* RuFe3Ti4 [No. 123]: r²SCAN nearest neighbours (Ti–Fe) 2.56 Å, nearest neighbours (Ti–Ru) 2.62 Å